MgRuAl$_{4}$ (No. 51), Mössbauer signal from 99Ru nuclei by r2SCAN meta-GGA => δ$_{IS}$ (Ru, rel. to Ru metal) -0.35 mm/s, eQV_zz(Ru) 0.33 mm/s, EFG V$_{zz}$ (Ru) 4.23 ×10²¹ V/m², EFG asymmetry (Ru) 0.13
RuPd2Al3 (P4/mmm), 99Ru Mössbauer spectrum by r2SCAN meta-GGA => δ$_{IS}$ (Ru, rel. to Ru metal) -0.46 mm/s, eQV_zz(Ru) 0.23 mm/s, EFG V$_{zz}$ (Ru) 2.95 ×10²¹ V/m², EFG asymmetry (Ru) 0.00
SrMg$_{2}$RuGa (No. 123), Mössbauer signal from 99Ru nuclei by r2SCAN meta-GGA => δ$_{IS}$ (Ru, rel. to Ru metal) -0.27 mm/s, eQV_zz(Ru) -0.45 mm/s, EFG V$_{zz}$ (Ru) -5.83 ×10²¹ V/m², EFG asymmetry (Ru) 0.00
Y$_{3}$RuGe$_{2}$ (No. 62), Mössbauer signal from 99Ru nuclei by r2SCAN meta-GGA => δ$_{IS}$ (Ru, rel. to Ru metal) -0.12 mm/s, eQV_zz(Ru) 1.11 mm/s, EFG V$_{zz}$ (Ru) 14.4 ×10²¹ V/m², EFG asymmetry (Ru) 0.38
Ti6RuSb2 (P-62m), 99Ru Mössbauer spectrum by r2SCAN meta-GGA => δ$_{IS}$ (Ru, rel. to Ru metal) 0.39 mm/s, eQV_zz(Ru) 1.35 mm/s, EFG V$_{zz}$ (Ru) 17.4 ×10²¹ V/m², EFG asymmetry (Ru) 0.01
Ta$_{2}$Ni$_{2}$Ru (No. 127), Mössbauer signal from 99Ru nuclei by r2SCAN meta-GGA => δ$_{IS}$ (Ru, rel. to Ru metal) -0.15 mm/s, eQV_zz(Ru) 0.38 mm/s, EFG V$_{zz}$ (Ru) 4.95 ×10²¹ V/m², EFG asymmetry (Ru) 0.00